Within the relaxation of a second structure type (LDA), ThPH (space group P63/mmc) (type: half-Heusler) is found to have a volume change on transformation to the half-Heusler structure of -2.7 % and a ΔEg^DFT (initial phase → half-Heusler) of -0.44 eV.